DFT results

Nb3Mo3PtAl [Pmm2, No. 25] / GGA-PBE / theoretical band gap 0.0 eV